First-principles data

## HfSSe in P3m1, no. 156, free-standing 2D crystal, 1L
PBE+D3(BJ) results
cleavage energy: 0.4 J/m²

## SrCa3Zr4O12 in P42mc
GGA-PBEsol results
atomic volume: 13 Å³ per atom

## TiH₂ in P4₂/mnm, no. 136
PW91 results
remark: doubtful: it includes the strain energy of another functional's geometry
relative energy (fluorite-type polymorph taken as zero): 198.7 meV atom⁻¹

## NaAlSi₃O₈ in Pc, no. 7
r²SCAN results
enthalpy of formation: -3.0 eV/atom
measured: NaAlSi3O8 (albite, P-1): formation enthalpy = -3935 kJ/mol (298.15 K)

## LiBiSe2 in Fd-3m
r²SCAN+rVV10 results
ρ: 6.49 g/cm3
formation energy with respect to competing phases: -20 meV atom⁻¹
cohesive energy E_c: 3.22 eV/atom

## Cs₃Ni(CN)₃ in P6̄2m, no. 189
r²SCAN results
enthalpy of formation: -0.4 eV/atom

## RuPo₂ in P31m, no. 157
r²SCAN+rVV10 results
ρ: 10.84 g/cm3
cohesive energy E_c: 3.91 eV/atom
D(E_F): 0.353 per eV per atom

## LiAgGe in P6₃/mmc, no. 194
GGA-PBEsol results
Debye temperature Θ_D from the average sound velocity: 244.2 K

## La2HfSeS4 in Pmc21
r²SCAN+rVV10 results
computed band gap: 0.3 eV

## BaTc₆As₆ in P6̄, no. 174
the learned potential PET-MAD, at its own relaxed structure and not DFT's results
mean atomic volume of the MLFF-optimized structure: 22.90 Å³ per atom
E_f (MLIP energies, MLIP-relaxed geometries): -0.343 eV/atom
MLIP energy above competing phases (MLIP-relaxed structures): 138 meV atom⁻¹

## tetragonal Zr₂Cu
r²SCAN results
modulus of rigidity: 48 GPa
elastic modulus: 127 GPa

## KRuO3 in R-3c
r²SCAN+rVV10 results
ρ: 4.36 g/cm3
formation energy with respect to competing phases: 19 meV atom⁻¹
cohesive energy E_c: 4.66 eV/atom